Computed values

Task: estimate the LDA result for monoclinic EuScAl8 in C2/m, no. 12 (remark: another spin order may be lower).
Answer: total spin moment 6.83 μB per formula unit

Q: What does BLYP give for trigonal Cr2FeIr9 in P-3m1, no. 164 (remark: another spin order may be lower)?
A: The net magnetic moment is 4.92 μB/formula unit.

Task: estimate the r²SCAN+rVV10 result for hexagonal Ba3SbBO3 in P63/mmc, no. 194.
Answer: magnetic moment 0.00 μB per formula unit

Q: What does r²SCAN give for tetragonal Ti2Ta3Mo4 in I4/mmm, no. 139?
A: The total magnetic moment is 0.00 μB/formula unit.

Task: estimate the r²SCAN+rVV10 result for Ac2Th5Si12 in P6/mmm.
Answer: magnetic moment 0.00 μB per formula unit

Q: What does PBEsol+SOC give for hexagonal TiMnPb in P63/mmc, no. 194 (remark: doubtful; another spin order may be lower)?
A: The net magnetisation per formula unit is 2.30 Bohr magnetons.

Task: estimate the r²SCAN+rVV10 result for BI3 in P63/mmc.
Answer: total spin moment 0.00 μB/formula unit

Q: What does r²SCAN give for tetragonal Fe2PdPt in P4/mmm, no. 123?
A: The total spin moment is 7.11 μB per formula unit.

Q: What does r²SCAN give for rhombohedral Ni10O9 in R-3m, no. 166?
A: The magnetic moment is 0.00 μB/formula unit.

Q: What does HSE06 give for orthorhombic Ni2MnO4 in Cmmm, no. 65?
A: The net moment is 3.00 μB/formula unit.

Task: estimate the r²SCAN result for monoclinic Sc2Nb in C2/m, no. 12.
Answer: M_tot 0.00 μB per formula unit

Task: estimate the r²SCAN result for orthorhombic NaV2O4 in Pnma, no. 62.
Answer: magnetic moment 3.00 μB per formula unit

Q: What does PBEsol give for tetragonal Cu3Fe2Ni5 in P4/mmm, no. 123 (remark: another spin order may be lower)?
A: The total magnetic moment is 7.85 μB per formula unit.

Q: What does HSE06+D3 give for orthorhombic Ta3O7F in Cmm2, no. 35?
A: The total magnetic moment is 0.00 μB/formula unit.

Task: estimate the r²SCAN+rVV10 result for hexagonal calcium hydroxide bromide in P63mc, no. 186.
Answer: net magnetisation per formula unit 0.00 Bohr magnetons

Q: What does r²SCAN give for tetragonal Sc4MgHf in P4/mmm, no. 123?
A: The net magnetic moment is 0.00 μB/formula unit.

Q: What does r²SCAN give for monoclinic lithium manganese(III) oxide in C2/m, no. 12 (remark: not the ground state)?
A: The net magnetic moment is 4.0 μB/formula unit.

Q: What does r²SCAN give for Cs2SnSb2 in Ibam?
A: The magnetic moment is 0.00 μB/formula unit.

Task: estimate the r²SCAN result for tetragonal Hf2TiCo4NiB2 in P4/mbm, no. 127.
Answer: total magnetic moment per formula unit 3.19 μB

Task: estimate the r²SCANh result for LaTaON2 in Pna21.
Answer: magnetic moment 0.00 μB per formula unit

Q: What does r²SCAN+rVV10 give for hexagonal NaNbO2 in P-6m2, no. 187?
A: The magnetic moment is 0.00 μB per formula unit.

Q: What does r²SCAN give for cubic Mo6Ni16As7 in Fm-3m, no. 225?
A: The total spin moment is 0.00 μB/formula unit.

Task: estimate the r²SCAN result for cubic cadmium(II) fluoride.
Answer: net moment 0.00 μB/formula unit

Task: estimate the r²SCAN result for hexagonal MnCoGe in P-62m, no. 189.
Answer: net moment 4.12 μB/formula unit